DFT results

1. TaV5Pd4 (space group Cmmm): PBEsol (remark: doubtful: it relaxed to a cell whose proportions differ from the given one's by over 8%) cell volume (20 atoms) 282.5 Å³
2. Sr4SnI4 (space group C2/m): r2SCAN unit cell volume (18 atoms) 789.8 Å³, volume per atom 43.88 Å³
3. SrRe3OsSi2 (space group Amm2): r2SCAN unit-cell volume (14 atoms) 242.8 Å³, volume per atom 17.34 Å³
4. InCo2AsP (space group Fmm2): PBEsol cell volume (20 atoms) 289.0 Å³, volume per atom 14.45 Å³
5. ZrMoTi6S16 (space group Immm): PET-OMat-S (machine-learned potential) unit cell volume (Z = 2) 964.6 Å³, volume per atom 20.10 Å³
6. C9H17NO4 (space group P2_1): r²SCAN+rVV10 volume of the unit cell (Z = 2) 475.5 Å³
7. InLi3Se2 (space group Cmme): PBEsol cell volume 699.7 Å³, number of atoms in the cell 24
8. TaRuGe (space group P-6m2): LDA unit cell volume (Z = 1) 44.46 Å³
9. Cs2V2HBr5 (space group Amm2): r²SCAN+U unit cell volume 1246 Å³, number of atoms in the cell 40
10. PtSnS2Se2 (space group P3m1): PBE+D3(BJ) unit cell volume (Z = 1) 127.7 Å³
11. Mg6SeS2Te3 (space group P31m): PBEsol cell volume V (Z = 1) 338.1 Å³
12. zirconium silicate (space group P321): LDA unit-cell volume 239.7 Å³, number of formula units Z 2, volume per atom 19.98 Å³
13. Y4InSe3 (space group I4/mmm): PBEsol unit-cell volume (16 atoms) 392.2 Å³
14. K2GaBSe4 (space group Ama2): PBEsol cell volume (32 atoms) 873.0 Å³
15. Ca2Cu (space group I4/mmm): r2SCAN conventional cell volume (Z = 2) 170.5 Å³, volume per atom 28.42 Å³
16. RbMnTlF6 (space group Imma): PBE+U unit cell volume (36 atoms) 717.8 Å³
17. kesterite copper zinc germanium sulfide (space group I-4): OFR2 cell volume V (Z = 2) 292.6 Å³
18. CuAu-ordered Ga2SbAs: PBE unit cell volume (4 atoms) 107.7 Å³
19. K2Mg2SbBi (space group Pmma): HSE06 cell volume V 394.5 Å³, number of atoms in the cell 12
20. zinc-blende scandium nitride (space group F-43m): MACE-MPA-0+D3(BJ) (machine-learned potential) unit-cell volume 115.2 Å³, number of atoms in the cell 8
21. tin diselenide (space group Fd-3m): PBE volume of the unit cell (Z = 16) 1354 Å³
22. Sc3O (space group R-3c): r2SCAN unit cell volume (hexagonal axes, 24 atoms) 425.3 Å³, volume per atom 17.72 Å³
23. chalcopyrite ZnSnP2 (space group I-42d): PBE0 unit cell volume (16 atoms) 363.4 Å³
24. ScPb2TaO6 (space group Amm2): PET-OMAD-S (machine-learned potential) unit cell volume (Z = 2) 271.7 Å³
25. C14 Laves phase URe2: r2SCAN volume of the unit cell (12 atoms) 217.8 Å³
26. BiSc3O6 (space group R-3): rSCAN unit cell volume (hexagonal axes) 411.3 Å³, number of formula units Z 3
27. CsRbAs2H2 (space group Cm): r2SCAN unit cell volume 337.4 Å³, number of formula units Z 2
28. palladium(II) selenide (space group P4_2/mbc): PBE volume of the conventional unit cell (Z = 24) 985.0 Å³
29. CoMn2TeO6 (space group R3): r²SCAN+U cell volume V (hexagonal axes) 343.5 Å³, number of formula units Z 3, volume per atom 11.45 Å³
30. A15 Nb3Ir: PET-MAD-S 1.6 (machine-learned potential) unit cell volume (8 atoms) 136.7 Å³, volume per atom 17.08 Å³
31. CaVO3 (space group P2_1): r2SCAN unit-cell volume (10 atoms) 151.4 Å³
32. Sn2NbSe5S (space group Cm): r²SCAN+D3(BJ) volume of the conventional unit cell (18 atoms) 452.1 Å³